Computed values

Compound	Symmetry	Method	Remark	Result
tetragonal ThTiAsO	P4/nmm	r2SCAN	-	magnetic moment 0.00 μ_B/atom
trigonal V2Ru	P-3m1	r2SCAN	without LO-TO splitting	highest-frequency Γ mode without LO–TO splitting 291 cm⁻¹